Calculated properties

At the PBEsol level, TaWRh6 intermetallic in No. 123 shows a volume of the conventional unit cell (Z = 1) of 112.6 Å³ and a volume per atom of 14.07 Å³.
At the rev-vdW-DF2 level, NbMoS4 in P-6m2 shows a cell volume of 111.1 Å³, a number of formula units Z of 1 and a volume per atom of 18.52 Å³.
According to PBE, brizziite (sodium metaantimonate) has a cell volume (hexagonal axes) of 411.0 Å³ and a number of atoms in the cell of 30.
At the PBEsol level, V2IrRh5 intermetallic in No. 139 shows a unit cell volume of 212.9 Å³ and a number of atoms in the cell of 16.
At the r2SCAN+rVV10 level, orthorhombic perovskite thallium calcium chloride shows a cell volume V of 546.2 Å³ and a number of atoms in the cell of 20.
At the r2SCAN+D3(BJ) level, triiodoborane (BI3) in No. 176 (remark: doubtful: two programs disagree under rev-vdW-DF2) shows a unit cell volume (8 atoms) of 312.3 Å³ and a volume per atom of 39.04 Å³.
According to r2SCAN+U, MgNi2O4 (magnesium nickel oxide) in No. 74 has a volume of the unit cell of 279.4 Å³ and a number of atoms in the cell of 28.
According to r2SCAN+rVV10, MoNi3 intermetallic in No. 223 has a unit cell volume (8 atoms) of 93.18 Å³.
According to PET-OMAD-S (machine-learned potential), B2 ZnAu has a conventional cell volume (Z = 1) of 30.53 Å³.
According to r2SCAN, NiThTe3 (nickel thorium telluride) in No. 63 has a unit-cell volume (20 atoms) of 530.8 Å³.
According to N12, Cd3HgS2Te2 in P3m1 has a cell volume V (8 atoms) of 238.0 Å³ and a volume per atom of 29.74 Å³.
At the r2SCAN level, TaIr intermetallic in No. 63 shows a cell volume V of 131.2 Å³ and a number of atoms in the cell of 8.
According to r2SCAN, Ta4Ag3Al4C2 (tantalum silver aluminum carbide) in No. 6 has a unit-cell volume of 398.1 Å³, a number of atoms in the cell of 26 and a volume per atom of 15.31 Å³.
At the HISS level, Ag2MnZrSe4 (silver manganese zirconium selenide) in No. 42 shows a cell volume V of 878.7 Å³ and a number of formula units Z of 4.
At the r2SCAN+rVV10 level, CoTa2S5 (cobalt tantalum sulfide) in No. 63 shows a unit cell volume of 627.8 Å³ and a number of formula units Z of 4.
According to rev-vdW-DF2, calcite (calcium carbonate) has a cell volume V (hexagonal axes) of 368.1 Å³ and a number of formula units Z of 6.
At the SOGGA11 level, K2CaCd2Te4 (potassium calcium cadmium telluride) in No. 12 shows a cell volume of 715.6 Å³ and a number of atoms in the cell of 18.
According to PBEsol, Cd2HgO3 (cadmium mercury oxide) in No. 44 has a unit cell volume (12 atoms) of 201.3 Å³.
At the r2SCAN+rVV10 level, Ta14Te7Se19 in No. 146 shows a conventional cell volume (hexagonal axes) of 2830 Å³ and a number of formula units Z of 3.
At the optB88-vdW level, TaMoS4 (tantalum molybdenum sulfide) in No. 8 shows a unit cell volume (12 atoms) of 227.9 Å³.
At the r2SCAN+rVV10 level, Mo2CuAl intermetallic in No. 123 shows a unit cell volume (Z = 1) of 57.11 Å³ and a volume per atom of 14.28 Å³.
At the PBEsol+D3(BJ) level, CdLiSeH in No. 166 shows a unit-cell volume (hexagonal axes, 24 atoms) of 409.7 Å³.
At the rigid-ion Morse (force field) level, SnSiO4 in No. 113 shows a unit-cell volume of 121.0 Å³, a number of formula units Z of 2 and a volume per atom of 10.08 Å³.
At the PBEsol level, Li2TeF6 in No. 163 shows a unit-cell volume of 218.6 Å³ and a number of formula units Z of 2.